| Compound | Symmetry | Method | Unit cell volume [Å³] | Number of atoms in the cell |
|---|---|---|---|---|
| cubic lanthanum hexaboride | #221 | revPBE+U | 72.71 | 7 |